Computed values

Q: What does r2SCAN give for Pd₆PH₂ in Pmma, #51?
A: The incompressibility is 176 GPa.

Task: estimate the PET-OMat-S (machine-learned potential) result for Ta₃TiCu₆Ga₂ in Cm, #8.
Answer: incompressibility 137 GPa

Q: What does r2SCAN+U give for CaNi2(P2O7)2 in P1?
A: The incompressibility is 68 GPa.

Task: estimate the r2SCAN result for Ba₂MgGa₃Al₄ in P4̄m2, #115.
Answer: incompressibility 51 GPa

Q: What does PBEsol give for K₂Li₂SnTe₄ in Fmm2, #42?
A: The incompressibility is 18 GPa.

Task: estimate the r2SCAN result for Ag₅As in Cmmm, #65.
Answer: incompressibility 100 GPa

Q: What does MACE-MPA-0 (machine-learned potential) give for PtAuAg₂ in P3̄m1, #164 (3 + 3 superlattice)?
A: The incompressibility is 132 GPa.

Q: What does r2SCAN+rVV10 give for cubic K₂Sn₂O₃?
A: The incompressibility is 30 GPa.

Task: estimate the r2SCAN+rVV10 result for Mg2In2Se5 in P-3m1.
Answer: incompressibility 38 GPa

Q: What does r2SCAN give for Sc3Al3C2O5 in P63/mmc?
A: The incompressibility is 195 GPa.

Task: estimate the PET-MAD-S 1.6 (machine-learned potential) result for Ca4Zn3Cu3Al2 in Pm.
Answer: incompressibility 56 GPa

Task: estimate the r2SCAN result for Sc₂GeO₅ in C2/c, #15.
Answer: incompressibility 154 GPa

Q: What does r2SCAN give for CaNiPd₆ in Fm3̄m, #225?
A: The incompressibility is 140 GPa.

Task: estimate the r2SCAN result for Ca₂AuSi₂ in C2/m, #12.
Answer: incompressibility 44 GPa

Q: What does r2SCAN give for MoCo₃Ni₈ in R3̄m, #166?
A: The incompressibility is 214 GPa.

Q: What does r2SCAN give for RhRuS₄ in P2₁/c, #14?
A: The incompressibility is 154 GPa.